Ni5GeS2 (I4/mmm), point defect Br_S, sublattice concentration 1/8; optPBE-vdW (remark: doubtful: it includes the strain energy of another functional's geometry); substitution energy 0.48 eV